First-principles data

FeCu2Al7 (P4/mnc) by PBEsol -> Eliashberg coupling constant λ 0.33, relative contribution of the three lowest phonon branches to λ 5 %, superconducting T_c 0.00 K, T_c^aniso 0.00 K, electronic specific heat coefficient γ including electron-phonon enhancement 7.6 mJ/(K² mol of formula units), N(E_F) for both spins 0.24 per eV per atom